Computed values

CuNiCr2O8 (space group C2/m) by r2SCAN+U -> antiferromagnetic-to-paramagnetic transition temperature 23 K, magnetic transition temperature from mean-field theory (MFT) 72 K, Curie–Weiss θ -43 K, width of the magnon spectrum 36 meV, speed of the fastest magnons 5.7 km s⁻¹, slowest spin-wave velocity v_sw 1.2 km s⁻¹
OsNaO3 (space group Pnma, No. 62) by r2SCAN -> antiferromagnetic-to-paramagnetic transition temperature 686 K, magnetic transition temperature from mean-field theory (MFT) 876 K, Curie–Weiss θ -626 K, width of the magnon spectrum 228 meV, speed of the fastest magnons 79 km s⁻¹ [experimental value: Néel temperature 410 K (orthorhombic perovskite)]